Simulation summary

| Crystal | Symmetry | Theory | Theoretical band gap with spin-orbit coupling [eV] |
|---|---|---|---|
| LaAl2B28 | P1, No. 1 | HSE06 | 0.27 |
| Sc3TiPt4 | I4/mmm | r2SCAN | 0.00 |
| AuTaS2 | P63/mmc, No. 194 | HSE06 | 0.00 |
| MgTiPt2Bi2 | I-42d | HSE06 | 0.07 |